Crystal & Symmetry & Theory & Result \\
\hline
Sn3AsSe6 & P21/m, #11 & r2SCAN+rVV10 & elastic constant (C44) 18.4 GPa; elastic constant (C55) 21.5 GPa; elastic constant (C66) 20.9 GPa; elastic constant (C15) 10.6 GPa; elastic constant (C25) 12.0 GPa; elastic constant (C35) 3.8 GPa \\
InSnS3 & P-31m, #162 & r2SCAN+rVV10 & elastic constant (C11) 107 GPa; elastic constant (C12) 36.6 GPa; elastic constant (C13) 9.6 GPa; elastic constant (C33) 29.5 GPa; elastic constant (C44) 1.0 GPa; elastic constant (C15) 2.7 GPa \\